Calculated properties

[SevenNet-0+D3(BJ) (machine-learned potential)] 1T-HfS2 (P-3m1): conventional cell volume = 64.30 Å³, number of formula units Z = 1
[DFT (r2SCAN)] Na4GaTiSi2O8(PO4) (Cc): cell volume = 968.5 Å³, number of formula units Z = 4, volume per atom = 11.53 Å³